DFT results

r²SCAN gives Ba2Cu2PuS5 [C2/m] a principal component of the electric field gradient at the barium site of -5.69 ×10²¹ V/m², a η of the EFG at Ba of 0.68, a modulus of the barium nuclear quadrupole coupling e²Qq/h of 32.5 MHz, a frequency of the uppermost Ba NQR line of 17.4 MHz, a principal component of the electric field gradient at the copper site of 2.00 ×10²¹ V/m² and a η of the EFG at Cu of 0.43.
r2SCAN+rVV10 predicts that a sheet of PtPd2Te3Se3 [R3] (2 layers) has a cleavage energy E$_{cl}$ of 0.67 J m-2.
HSE predicts that a defect pair of a La atom occupying a Hf lattice site and a Lu atom occupying a Hf lattice site (La$_\text{Hf}$–Lu$_\text{Hf}$) in monoclinic hafnium dioxide [P2$_{1}$/c, #14] (remark: the host may rearrange around La_Hf–Lu_Hf(+2); the host may rearrange around La_Hf(+1)) has a binding energy for La$_\text{Hf}$[+] + Lu$_\text{Hf}$[+] -> (La$_\text{Hf}$-Lu$_\text{Hf}$)[2+] (positive if bound) of 1.18 eV.
r2SCAN with spin–orbit coupling predicts that free carriers (electrons) in Cd$_{5}$ZnO$_{6}$ [C2/m, #12] (remark: The undoped crystal's own electrons and holes change the coefficient by 10 μV/K or more up to 10¹⁸ per cm³ at 300 K, up to 10¹⁹ at 600 K and up to 10¹⁹ at 900 K, and the second set's often at heavier doping and lower temperature too. Those values hang on the gap, and on giving electrons and holes the same relaxation time. r2SCAN usually makes a gap too narrow. HSE06 gives these bands a gap of 1.02 eV) has a (PF/τ)_max (600 K, abs(S) ≥ 100 μV/K) of 3.8 ×10¹⁰ W/(m K² s).
GGA-PBEsol predicts that BeHg$_{2}$SSe$_{2}$ [Cmc2$_{1}$, #36] has a transverse elastic wave velocity in the polycrystal of 1.781 km s⁻¹ and a Debye temperature Θ$_{D}$ from the average sound velocity of 209.7 K.
r²SCAN gives CsCl-type TmCd [Pm$\bar{3}$m, #221] a mean atoms-in-molecules (AIM) charge on Tm of 1.41 e and a mean atoms-in-molecules (AIM) charge on Cd of -1.41 e.
r²SCAN predicts that Ba2YAg3Bi4 [P-4m2] has a lattice parameter a of 5.028 Å and a cell length c of 12.38 Å.
r²SCAN predicts that AgZn5 [P-62m] has a density of states N(E) averaged over approximately E$_{F}$ ± 0.2 eV of 0.146 states/eV per atom, an unscreened plasma energy averaged over polarisation directions of 6.766 eV, a free-carrier plasma energy in the ab plane of 6.050 eV, an intraband plasma frequency ω$_{p}$ (E ∥ c) of 8.008 eV, a (ρλ)_avg over directions of 14.72 10⁻¹⁶ Ω m² and a basal-plane ρλ of 17.39 10⁻¹⁶ Ω m².